Calculated properties

MgZn2WN4 [I-42m], holes / r²SCAN with spin–orbit coupling / absolute Seebeck coefficient S(T = 300 K) at doping level N = 1e+18 cm⁻³ 525 μV/K / absolute Seebeck coefficient S(T = 300 K) at doping level N = 1e+19 cm⁻³ 332 μV/K / absolute Seebeck coefficient S(T = 300 K) at doping level N = 1e+20 cm⁻³ 183 μV/K / absolute Seebeck coefficient S(T = 300 K) at doping level N = 1e+21 cm⁻³ 107 μV/K
CrCo2Pd6 [Fmmm] / DFT (r2SCAN) / magnitude of e²qQ/h at the Co site 37.8 MHz / Co NQR frequency ν<sub>NQR</sub> (highest line) 7.96 MHz